DFT results

At the r2SCAN+rVV10 level, monoclinic rubidium sodium lead selenide (RbNaPb2Se3) (space group C2) shows a unit cell volume (28 atoms) of 952.6 Å³.
At the r²SCAN level, Pd3AuGa4 (space group R3) shows a unit cell volume (hexagonal axes, Z = 3) of 365.8 Å³.
According to MACE-MPA-0 (machine-learned potential), tetragonal TiHfCN (space group I-4m2) has a unit cell volume of 176.7 Å³ and a number of formula units Z of 4.
According to r²SCAN, MgIr2Si2 (space group I4/mmm) has a unit-cell volume of 155.7 Å³ and a number of atoms in the cell of 10.
At the GGA-PBEsol level, tetragonal V-Mn-Fe-Mg compound VMnFeMg (space group P4/nmm) (remark: doubtful) shows a unit-cell volume (8 atoms) of 102.6 Å³ and a volume per atom of 12.82 Å³.
According to GGA-PBEsol, NaAsSeTe (space group P3m1) has a unit cell volume (4 atoms) of 132.0 Å³.
According to GGA-PBEsol, cubic perovskite BaPaO3 has a cell volume (5 atoms) of 87.55 Å³.
At the r²SCAN level, HfNb3 (space group Fm-3m) shows a cell volume V (16 atoms) of 302.1 Å³.